{"formula": "tetragonal CsReBr4", "sg": "P4/mmm", "xc": "r2SCAN", "ρ_calc [g/cm3]": 3.92, "energy above the convex hull of competing phases [meV atom⁻¹]": 78, "E_coh per atom [eV/atom]": 3.25, "experiment": "CsReBr4 (Pbca): density = 5.11 g/cm³ (single crystal, X-ray density, X-ray diffraction)"}